Simulation summary

At the HSE06+D3(BJ) level, CTe2 (#72) shows a V/N of 29.8 A^3/atom.
According to r2SCAN, a (103)-oriented intermetallic Sc5Ga2Bi surface (#140) has a surface formation energy of 1.16 J m-2.
At the r2SCAN level, sodium lead oxide (Na8PbO6) (#148) shows a V/N of 13.2 A^3/atom.
At the r2SCAN+rVV10 level, barium indium tin sulfide (Ba2InSnS5) (#36) shows a total DOS at the Fermi energy calculated with SOC of 0.11 per eV per atom.